Simulation summary

At the HSE06 level, Ba2Cr2Ti4O13 [C2/m] shows a sizes of the largest moments within atomic spheres (Cr) of 2.38 μB.
According to r2SCAN+rVV10 shifted to the HSE06 gap, C11H10Cl2CuIN2S2 [P-1] has an onset of direct absorption at 1 per μm of 2.86 eV, a theoretical onset above band gap of 0.00 eV, an onset of direct absorption at 10 per μm of 3.34 eV, a direct absorption at 589 nm of 0.00 per μm and an efficiency of an ideal solar cell 0.5 μm thick by direct absorption of 6.0 %.